Calculated properties

Formula, Symmetry, Method, Remark, B/G, Longitudinal sound velocity v_L [km/s], v_t [km/s], Average sound speed v_avg [km/s], Θ_D [K], Minimum lattice thermal conductivity [W m-1 K-1]
Au2SiBi, "R-3m, No. 166", r2SCAN, "metallic, and in good metals electrons carry most of the heat", 4.78, 3.22, 1.30, 1.47, 159, 0.42